Computed values

r2SCAN meta-GGA predicts that CaAgVO4 (P21/m) (remark: elastically unstable) has an elastic constant (C11) of 95.6 GPa, an elastic constant (C12) of 3.9 GPa, an elastic constant (C13) of 20.7 GPa, an elastic constant (C22) of 34.1 GPa, an elastic constant (C23) of 25.7 GPa and an elastic constant (C33) of 126 GPa.